[N12] vacancy-ordered double perovskite Cs2TeI6: cell volume (Z = 4) = 1698 Å³, volume per atom = 47.16 Å³